{"formula": "Zn7Au3Ag2", "sg": "P2/m, No. 10", "xc": "DFT (r2SCAN)", "absorption of a small sphere in water (400 to 700 nm) [μm²/μm³]": 13, "absorption of a small sphere in water (700 to 1350 nm) [μm²/μm³]": 3.5}
{"formula": "CuBaPSe4", "sg": "I-4, No. 82", "xc": "DFT (PBEsol)", "remark": "without LO-TO splitting", "highest zone-center phonon frequency [cm-1]": 395}
{"formula": "Ga5IrSr", "sg": "P4/mmm, No. 123", "xc": "DFT (r2SCAN)", "reflectance (450 nm) [%]": 56, "reflectance (550 nm) [%]": 60, "reflectance (633 nm) [%]": 66, "reflectance (650 nm) [%]": 67}
{"formula": "Fe5Si3", "sg": "P6_3/mcm, No. 193", "xc": "BEEF-vdW", "density of states within about 0.4 eV of the Fermi level [states/eV per atom]": 0.892, "spin polarisation near the Fermi level [%]": -46.95, "largest spin moment on one atom [μB]": 1.885, "experimental value": "ordered moment 1.05 μB (Mn5Si3 type, for Fe, one of two inequivalent Fe sites)"}
{"formula": "SnCr2MnO6", "sg": "R3, No. 146", "xc": "hybrid DFT (HSE06)", "electronic permittivity": 4.67, "refractive index": 2.16, "birefringence": 0.023, "reflectance below the gap": 0.135, "electronic polarisability [Å³ per formula unit]": 14.1}
{"formula": "Ag2SiS3", "sg": "Cc, No. 9", "xc": "DFT (r2SCAN)", "density [g/cm³]": 4.44, "energy above competing phases [meV/atom]": 14, "cohesive energy [eV/atom]": 3.67, "experimental value": "Ag2SiS3 (monoclinic, P21/c): density 4.3988 g/cm³ (calculated from X-ray cell)"}
{"formula": "PdCs2H6", "sg": "Fm-3m, No. 225", "xc": "HSE06+BSE", "energy of the lowest bright exciton [eV]": 3.740, "refractive index at 589 nm with excitons": 1.945}
{"formula": "Bi2PtSrBa3", "sg": "Immm, No. 71", "xc": "r²SCAN+rVV10", "mean Bader charge (Ba) [e]": 1.28, "mean Bader charge (Sr) [e]": 1.35, "mean Bader charge (Pt) [e]": -1.47, "mean Bader charge (Bi) [e]": -1.86}